FeCo2Si6 [P-3m1, trigonal] was studied in DFT (r2SCAN), where its volume equals 12.6 Å³ per atom.
CaMgScIn [F-43m] was studied in SOGGA, where its volume equals 24.5 Å³ per atom.
Within r2SCAN+rVV10, CuCr2Te4 [Fd-3m] is found to have a volume of 24.7 Å³ per atom.
Within DFT (r2SCAN), MnTeS [F-43m, cubic] is found to have a volume of 23.2 Å³ per atom.
NbMo3S2Se6 [P3m1, trigonal] was studied in rVV10, where its volume equals 21.0 Å³ per atom.
Within DFT (LDA), Sn3GeS2Se6 [P3m1, trigonal] (+0.8% equibiaxial strain in (0001)) is found to have a volume of 23.1 Å³ per atom.
Within hybrid DFT (HSE06), KBr3 [R-3m, rhombohedral] is found to have a volume of 48.2 Å³ per atom.
KGaSnS4 [I-4, tetragonal] (+1.5% equibiaxial strain in (001)) was studied in PET-MAD-S 1.6 (machine-learned potential), where its volume equals 28.7 Å³ per atom.